Sb on Ge's site in Sn3GeO8 (Immm) (in the growth that favours it most) was studied in r2SCAN with HSE06 band edges (remark: further charges may be stable; Its formation energy is below zero at every Fermi level, so either the crystal takes up this defect in bulk, or a competing phase that would limit it isn't listed), where its defect formation energy of the +1 charge state for EF at the valence band edge equals -3.04 eV.
monoclinic Sc2S3 (discandium trisulfide) (C2/c, #15) was studied in DFT-r2SCAN, where its centroid of the Sc-projected phonon DOS equals 208 cm-1 and its centroid of the S-projected phonon DOS equals 237 cm-1.
Within DFT-r2SCAN, tetragonal Rh4 Ta1 Ti5 (P4/mmm, #123) is found to have a reflectivity (450 nm) of 47 %, a reflectivity (550 nm) of 46 %, a reflectivity (633 nm) of 48 % and a reflectivity (650 nm) of 49 %.
monoclinic Ba3 Li4 Sn8 (C2/m, #12) was studied in r2SCAN+SOC (remark: The undoped crystal's own electrons and holes change the coefficient by 10 μV/K or more up to 10²⁰ per cm³ at 300 K, up to 10²¹ at 600 K and up to 10²¹ at 900 K, and the second set's often at heavier doping and lower temperature too. Those values, of which some even have their sign reversed, hang on the overlap, and on giving electrons and holes the same relaxation time. r2SCAN can close a real gap. HSE06 gives these bands no gap), where its ratio of electrical conductivity to relaxation time at 300 K without doping equals 51 ×10¹⁸ per Ω m s, its ratio of electrical conductivity to relaxation time at 600 K without doping equals 53 ×10¹⁸ per Ω m s and its ratio of electrical conductivity to relaxation time at 900 K without doping equals 56 ×10¹⁸ per Ω m s.
Within DFT-r2SCAN, rhombohedral Am1 N2 Y1 (R-3m, #166) is found to have a net magnetization of 1.16 T and a degree of spin polarisation at the Fermi energy of 98 %.
Within r2SCAN+rVV10, trigonal Au3 Ba4 Ra2 Sb3(0001) surface (P-3m1, #164) is found to have a surface energy σ of 0.56 J m⁻².
tetragonal Ag1 La2 N1 V1 (P4/mmm, #123) was studied in DFT-r2SCAN, where its width of the hyperbolic frequency range equals 0.00 eV and its mean imaginary part of the interband dielectric function from 800 to 2500 nm equals 23.
Within DFT-r2SCAN, the (110) surface of Sc2V3Si4 (P41212) (ending in Sc4VSi4 over 2 Si) is found to have a direction-averaged surface stress (tensile positive) of 1.7 N/m.
Within DFT-r2SCAN, orthorhombic Pt2 Zr1 (Pnma, #62) is found to have a Drude plasma energy ħΩ_p of 2.19 eV, an rms Fermi velocity ⟨v_F²⟩^(1/2) of 3.29 ×10⁵ m/s, a ρ0 × λ of 41.0 ×10⁻¹⁶ Ω m², a lowest plasma frequency ωp of 2.11 eV, a largest principal value of ωp of 2.26 eV and a ρ0λ along the best axis of 39.4 ×10⁻¹⁶ Ω m².
Within DFT-r2SCAN, cubic Ga1 Ni1 Rh1 V1 (F-43m, #216) is found to have a formation energy of -0.42 eV atom⁻¹.
monoclinic Ag8 Al2 Zn3 (C2/m, #12) was studied in DFT-r2SCAN, where its density of states at the Fermi level equals 0.27 per eV per atom.
tetragonal Ag2 In2 Sr1 (I4/mmm, #139) was studied in DFT-r2SCAN, where its real permittivity ε′ at 633 nm equals -16 and its ε″(633 nm) equals 8.9.